{"formula": "Sr2Ag2NiO2Se2", "sg": "I4/mmm", "case": "(103) surface, ending in SrAg over Se, from the bulk band edges", "xc": "r2SCAN", "valence band maximum below the vacuum level [eV]": 3.8}
{"formula": "SrYAuTe2S", "sg": "Cmcm, no. 63", "xc": "r2SCAN+rVV10", "electric field gradient V_zz at Te [×10²¹ V/m²]": 25.2, "η_Q(Te)": 0.01, "electric field gradient V_zz at S [×10²¹ V/m²]": 6.75, "η_Q(S)": 0.84, "magnitude of the S quadrupole coupling constant [MHz]": 11.3, "frequency of the uppermost S NQR line [MHz]": 6.29}
{"formula": "ZnMoTeO6", "sg": "P21212", "xc": "r2SCAN+rVV10", "distance between the nearest molybdenum and oxygen atoms [Å]": 1.71, "distance between the nearest tellurium and oxygen atoms [Å]": 1.91, "distance between the nearest zinc and oxygen atoms [Å]": 2.02}
{"formula": "pyrite-type IrTe2", "xc": "r2SCAN", "perceptual lightness L*": 71, "redness (a*)": -3, "b*": -4, "CIELAB chroma C*": 5}